ordered Sb2S0.5Te2.5, neutral antimony-on-tellurium antisite (site 2 of 3) in a sheet, 40-atom supercell; PBEsol; out-of-plane distance between the outermost atoms 7.385 Å; average outward relaxation of the first-neighbor shell around the defect -0.081 Å; displacement d_max of the most displaced host atom 0.096 Å
SnWMoS6, neutral tin-on-sulfur antisite (next to 2 Mo and 1 W) in a sheet, 27-atom supercell; r2SCAN; out-of-plane distance between the outermost atoms 4.106 Å; average outward relaxation of the first-neighbor shell around the defect 0.017 Å; displacement d_max of the most displaced host atom 0.287 Å